Calculated properties

Formula, Space group, Functional, Result
Sn2Ge9Si, P3m1, r2SCAN meta-GGA, cell volume V 294.7 Å³; number of atoms in the cell 12
Ca2ZnN2, I4/mmm, HSEsol, cell volume V 156.2 Å³; number of atoms in the cell 10
scandium oxyorthosilicate, Cmc2_1, GGA-PBEsol, unit cell volume 363.9 Å³; number of formula units Z 4; volume per atom 11.37 Å³
rock salt indium phosphide, -, GFN1-xTB (tight binding), unit-cell volume (8 atoms) 160.8 Å³
indium(I) iodide, Fm-3m, DFT-LDA, cell volume (8 atoms) 302.1 Å³
CaGe, Cmcm, r2SCAN meta-GGA, unit cell volume (Z = 4) 197.0 Å³
WFe5Al4, P4/mmm, r2SCAN meta-GGA, unit cell volume 126.8 Å³; number of formula units Z 1
Li2SiSe2S, Cmc2_1, WC, unit cell volume (Z = 4) 521.0 Å³; volume per atom 21.71 Å³
Mg2AgInS4, Cm, r2SCAN meta-GGA, unit cell volume (16 atoms) 376.2 Å³
Mo3Co2NiSi3, P3m1, HSE06 hybrid DFT, volume of the conventional unit cell (Z = 1) 125.1 Å³; volume per atom 13.90 Å³
MnCoGe, Pnma, r2SCAN meta-GGA, cell volume (12 atoms) 155.8 Å³
MgMnSe2, P-4m2, AM05+U, cell volume 105.1 Å³; number of atoms in the cell 4